Simulation summary

* Mn$_3$Co$_2$O$_8$ (Pmn2$_1$), gap: HSE06, wavelength: 589, thickness: 500: r2SCAN+U with independent particles and HSE06's gap, at 589 nm real part of the refractive index at 589 nm (provided the direct gap exceeds the photon energy) 2.78, birefringence at 589 nm (if below the direct band gap) 0.260